DFT results

We ran r2SCAN on rhombohedral strontium nitride chloride (Sr$_{2}$NCl) in R$\bar{3}$m, No. 166 and found that its specific heat at constant volume at 298 K is 0.411 J/(g K).
We ran PBE0 on La on Hf's site next to Sc on Hf's site in monoclinic HfO2 in P21/c (remark: the host may rearrange around La_Hf–Sc_Hf(0)) and found that its E(0/2-) - E$_{VBM}$ is 1.72 eV.
When triclinic P$_{2}$S$_{7}$ in P$\bar{1}$, No. 2 is calculated with r²SCAN and r²SCAN+rVV10, the highest infrared-active longitudinal optical mode frequency is 707 cm-1.
When As1 Cd3 Cl1 I2 in Pm is calculated with HSE06 (remark: without LO-TO splitting), the top zone-centre optical mode is 237 cm-1.
We ran r2SCAN on VCo4Pt in P6/mmm and found that its CIE 1976 lightness is 83, its CIE 1976 a* coordinate is 0.00, its b* is -2 and its C* is 2.
We ran r2SCAN on ZrNi2Cu in Pmmn and found that its N_4d(E$_{F}$) of Zr in states/(eV·Zr atom) is 0.61, its N_3d(E$_{F}$) of Ni in states/(eV·Ni atom) is 0.37 and its N_3d(E$_{F}$) of Cu in states/(eV·Cu atom) is 0.13.
We ran r²SCAN + SOC on positive charge carriers (holes) in monoclinic AgSn$_{2}$As$_{3}$ in Cc, No. 9 (remark: The undoped crystal's own electrons and holes change the coefficient by 10 μV/K or more up to 10¹⁹ per cm³ at 300 K, up to 10²⁰ at 600 K and up to 10²⁰ at 900 K, and the second set's often at heavier doping and lower temperature too. Those values, of which some even have their sign reversed, hang on the overlap, and on giving electrons and holes the same relaxation time. r2SCAN can close a real gap. HSE06 gives these bands a gap of 0.04 eV) and found that its peak thermoelectric power factor per relaxation time at 600 K for a thermopower magnitude of 100 μV/K or more is 13 ×10¹⁰ W/(m K² s) and its peak thermoelectric power factor per relaxation time at 900 K for a thermopower magnitude of 100 μV/K or more is 21 ×10¹⁰ W/(m K² s).
When Fe5(TeO3)6Cl2 in P1 is calculated with r²SCAN+U+rVV10 shifted to the HSE06 gap, the static index of refraction (electronic only) is 2.33, the high-frequency dielectric constant ε$_{∞}$ is 5.43, the n(589 nm) is 2.40, the birefringence in the long-wavelength limit is 0.245, the Δn(589 nm) is 0.177 and the direct absorption onset at α = 1 μm⁻¹ is 1.25 eV.